compound  space group  functional  cell volume V (hexagonal axes, Z = 3) [Å³]  volume per atom [Å³]
KAgF2  R-3m  DFT-r2SCAN  198.7  16.56